Sn<sub>3</sub>YSb<sub>4</sub> in Pm-3m, #221 by DFT-PBEsol (remark: doubtful: the cell and its end members may not have kept one structure) -> mixing enthalpy with respect to Fm-3m SnSb and Fm-3m YSb 97.99 meV atom⁻¹